Simulation summary

VCrC2 (P63/mmc)
functional: DFT (r2SCAN)
total magnetic moment per formula unit: 0.00 μB

CdCu3Sn2O8 (Imm2)
functional: DFT (PBEsol)
remark: another spin order may be lower
total magnetic moment per formula unit: 1.03 μB

orthorhombic ThIr (#62)
functional: DFT (r2SCAN)
total magnetic moment per formula unit: 0.00 μB

monoclinic AgCr(SO4)2 (#12)
functional: r²SCAN+U
total magnetic moment per formula unit: 0.00 μB